Hf$_{4}$NbN$_{4}$ [No. 87] | r²SCAN | bulk modulus: 254 GPa
diniobium carbide (Nb$_{2}$C) [No. 164], under biaxial strain of +0.8% in the (10-10) plane | SevenNet-0 (machine-learned potential) | frequency of the lowest Γ-point optical mode (negative values denote imaginary frequencies): 165.4 cm-1
Hf$_{2}$NbCu [No. 123] | r²SCAN (remark: elastically unstable) | mass per unit volume: 11.6 g/cm^3
TiAl2 [Cmcm] | LAK | formation energy per atom: -0.38 eV/atom
F in an interfacial interstitial site of the Si$_{0.5}$Ge$_{0.5}$/Si(110) heterostructure, 1.19×10¹⁴/cm² | HSE06 (remark: the alloy is an ordered stand-in) | ΔE (main interface site → interstitial site in Si interior): 0.06 eV | relative energy of the interface interstitial (main interface site as zero): 0.00 eV | energy of an interstitial in bulk Si$_{0.5}$Ge$_{0.5}$ relative to the main interface site: -0.01 eV
W3Si2O13 [P1] | r²SCAN+U (remark: without LO-TO splitting) | highest-frequency Γ mode without LO–TO splitting: 1220 cm-1
Ba$_{2}$Lu$_{2}$O$_{5}$ [No. 46] | r²SCAN | average volume of barium atoms by Bader partitioning: 24.4 Å3 | average volume of lutetium atoms by Bader partitioning: 13.6 Å3 | average volume of oxygen atoms by Bader partitioning: 16.8 Å3
Y$_{4}$Mg$_{3}$Ga [No. 123] | r²SCAN | bulk modulus: 49 GPa
MgSc$_{2}$GeO$_{6}$ [No. 164] | LDA | mean atomic volume: 11.3 A^3/atom
Sc$_{4}$RuAl$_{3}$ [No. 123] | r²SCAN (remark: without LO-TO splitting) | highest-frequency Γ mode without LO–TO splitting: 323 cm-1
TiTa2NbS8 [P2/m], +5.4% shear strain between [100] and [001] | HSE06+D3(BJ) | computed band gap: 0.00 eV
Bi3O4Cl [P4/mmm] | r²SCAN | E$_{hull}$: 4 meV per atom | cohesive energy of the solid: 3.79 eV/atom | mass per unit volume: 8.61 g/cm^3 | formation enthalpy with spin-orbit coupling: -1.173 eV/atom
Mn$_{4}$PtNi [No. 65] | PBEsol+SOC (remark: doubtful: the run may have ended in a false, metastable or unconverged electronic or spin state) | total magnetic moment per atom: 0.46 μB/atom
Ca$_{2}$AuIn [No. 123] | r²SCAN | Drude plasma frequency: 5.57 eV | √⟨v_F²⟩: 7.39 ×10⁵ m/s | bulk resistivity × electron mean free path: 13.4 ×10⁻¹⁶ Ω m² | minimum plasma frequency: 4.93 eV | maximum plasma energy ħω_p: 5.86 eV | ρλ along the most favorable axis: 12.7 ×10⁻¹⁶ Ω m²
TiV$_{3}$Fe$_{4}$ [No. 123] | r²SCAN + SOC | spin-only magnetisation: 0.33 T
Cmcm TiSi2(021) on Ia-3 Dy2O3(110) | r²SCAN+rVV10 (remark: this method failed a lab check: work of separation) | work of separation per unit area: 1.46 J m⁻²
barium germanate (BaGeO$_{3}$) [No. 19], antimony at the germanium position | r²SCAN with HSE06 band edges | zero-phonon line (ZPL) for hole capture at q = 0: 3.50 eV | reorganisation energy λ for hole capture by a centre of charge 0: 1.88 eV | average phonon energy for hole capture in charge state 0: 47 meV | Huang–Rhys factor S (lower bound, hole capture, q = 0): 40.1 | classical hole capture barrier from the configuration coordinate diagram (initial charge 0): 0.35 eV | photoluminescence peak energy for radiative recombination of a valence-band hole with the defect in charge state 0: 1.62 eV
SrMgAu [P4/nmm] | r²SCAN | bare Drude plasma energy: 4.81 eV | minimum unscreened plasma energy over polarizations: 3.35 eV | lowest volume plasmon energy E$_{p}$: 4.14 eV | transparency window width above the plasmon energy: 0.00 eV | −Re(ε)/Im(ε) at a wavelength of 633 nm: 0.84 | percentage of solar radiation absorbed by an opaque slab: 31 %
antiperovskite Mg$_{3}$BiN, bismuth self-interstitial | r²SCAN with HSE06 band edges (remark: further charges may be stable) | (3+/+) charge transition level above the VBM: 0.31 eV | (3+/+) charge transition level below the CBM: 0.96 eV
Sr$_{2}$PdAuSb$_{2}$ [No. 187] | r²SCAN+rVV10 | shear modulus μ: 29.1 GPa | elastic modulus (E): 75.1 GPa | lateral contraction ratio ν: 0.29 | mass per unit volume: 7.29 g/cm^3 | inverse volume compressibility: 54.6 GPa | universal anisotropy factor A$_{U}$: 0.50
InAlCl$_{6}$ [No. 5], +1% biaxial strain in (001), no Poisson relaxation | HSE06+D3 | average nearest-neighbor distance ⟨d$_{NN}$⟩: 2.359 angstrom | minimum first-shell coordination distance d$_{min}$ of Cl: 2.331 angstrom | maximum first-shell bond length around chlorine: 2.532 angstrom
strontium tungstate (SrWO$_{4}$) [No. 125] | HSE06 | computed minimum direct band gap: 5.36 eV
Ti$_{2}$GeO$_{6}$ [No. 136], holes in the valence band | HSE06 + SOC | thermoelectric power at 900 K and a carrier density of 1e+18 cm⁻³: 706 μV K⁻¹ | thermoelectric power at 900 K and a carrier density of 1e+19 cm⁻³: 508 μV K⁻¹ | thermoelectric power at 900 K and a carrier density of 1e+20 cm⁻³: 311 μV K⁻¹ | thermoelectric power at 900 K and a carrier density of 1e+21 cm⁻³: 133 μV K⁻¹
C$_{2}$HCuN$_{4}$O$_{2}$ [No. 19] | r²SCAN+rVV10 | formation energy per atom: 0.00 eV/atom
NiRh3Si4 [R3] | r²SCAN | total magnetic moment per atom: 0.00 μB/atom
Au$_{3}$VSe$_{4}$ [No. 215], under biaxial strain of -0.75% in the (110) plane | HSE06 | frequency of the lowest Γ-point optical mode (negative values denote imaginary frequencies): 28.70 cm-1
Sc3IrO6 [R-3] | r²SCAN | shear modulus μ: 64.3 GPa | elastic modulus (E): 174 GPa | lateral contraction ratio ν: 0.35 | mass per unit volume: 5.99 g/cm^3 | inverse volume compressibility: 197 GPa | universal anisotropy factor A$_{U}$: 0.16
HfTi$_{2}$Ni$_{4}$As$_{4}$ [No. 6] | r²SCAN + SOC (remark: The undoped crystal's own electrons and holes change the coefficient by 10 μV/K or more up to 10²⁰ per cm³ at 300 K, up to 10²¹ at 600 K and up to 10²¹ at 900 K, and the second set's often at heavier doping and lower temperature too. Those values, of which some even have their sign reversed, hang on the overlap, and on giving electrons and holes the same relaxation time. r2SCAN can close a real gap. HSE06 gives these bands no gap) | undoped σ/τ along the least conducting axis at room temperature: 9.4 ×10¹⁸ per Ω m s | undoped σ/τ along the least conducting axis at 600 K: 12 ×10¹⁸ per Ω m s | undoped σ/τ along the least conducting axis at 900 K: 14 ×10¹⁸ per Ω m s
monoclinic barium magnesium disilicate, nitrogen at the oxygen position, Wyckoff position 4e at (0, 0.33, 0.25) | DD-RSH-CAM | (+/0) charge transition level above the VBM: 2.31 eV | (+/0) charge transition level below the CBM: 6.15 eV | (0/-) charge transition level above the VBM: 3.97 eV | (0/-) charge transition level below the CBM: 4.48 eV
alpha-niobium dioxide [No. 88] | PBEsol | computed minimum direct band gap: 0.53 eV
HgTe [F-43m], (100) surface | r²SCAN+rVV10 | valence band maximum below the vacuum level: 5.11 eV; vs experiment: HgTe (F-43m): surface ionisation energy = 5.5 eV (photoelectric threshold)
In3Ga [Imm2] | r²SCAN | worst-axis resistivity scaling figure of merit ρ$_{0}$ × λ: 9.09 ×10⁻¹⁶ Ω m²